* Zr3Ag4Zn2 (Cccm, orthorhombic): r2SCAN states at the Fermi level 0.33 per eV per atom
* Sn4As6P (Cc, monoclinic): r2SCAN+rVV10 electrons per atom (filled shells, Sn 5s) 1.5, band centre from the Fermi level (filled shells, Sn 5s) -7.52 eV, electrons per atom (filled shells, Sn 5p) 2.2, band centre from the Fermi level (filled shells, Sn 5p) -4.31 eV, electrons per atom (filled shells, As 4s) 1.7, band centre from the Fermi level (filled shells, As 4s) -10.98 eV
* Zr2FeRu (P4/mmm): r2SCAN interband ε2 (0.5 eV) 50, interband ε2 (0.75 eV) 46, interband ε2 (1 eV) 38, interband ε2 (1.25 eV) 30, interband ε2 (1.5 eV) 27, interband ε2 (2 eV) 22
* Y2ZrN3 (Immm, orthorhombic): r2SCAN energy of formation -2.0 eV per atom
* La2SiO5 (C2/c, monoclinic), at a temperature of 300 K: r2SCAN frequency below which heat is carried (50%) 37 cm-1, frequency below which heat is carried (90%) 262 cm-1
* glaserite-type K3TmV2O8: r2SCAN highest polar longitudinal frequency 1011 cm-1
* C12H6MnN2O4 (C2/c): r2SCAN+rVV10 and HSE06 electronic permittivity 2.78, ionic permittivity 0.99, refractive index 1.67, birefringence 0.351, reflectance below the gap 0.063, electronic polarisability 25.8 Å³ per formula unit
* kalsilite KAlSiO4 (P31c, trigonal): r2SCAN+rVV10 density 2.65 g/cm³, energy above competing phases -52 meV/atom, cohesive energy 6.04 eV/atom [measured: KAlSiO4 (kalsilite, P63): density 2.618 g/cm³ (X-ray density)]
* MgCd2Se2S (Cmc21, orthorhombic), Cd 3d photoelectron line, reference: cadmium, in space group 194: r2SCAN binding energy from the valence band top 404.04 eV, binding energy shift -1.16 eV, initial state part of the shift -2.30 eV, screening part of the shift 1.15 eV
* La2Cu4Sn3Ge (P-4m2): r2SCAN colour CIELAB (L*) 77, colour CIELAB (a*) -1, colour CIELAB (b*) 2, colour CIELAB (C*) 2
* Cs2MgSnTe4 (I-42m, tetragonal): HSE06 calculated least direct gap 2.22 eV
* CrPt3 (I4/mmm, tetragonal): r2SCAN density of states within about 0.4 eV of the Fermi level 0.989 states/eV per atom, largest spin moment on one atom 3.138 μB [measured: CrPt3 (Pm-3m): ordered moment 2.22 μB (for Cr, 300 K, ordered alloy)]